Crystal, Space group, Theory, DOS(EF) [per eV per atom]
Al4 Eu1 Ir1 Si2, "P4/mmm, No. 123", r2SCAN, 0.29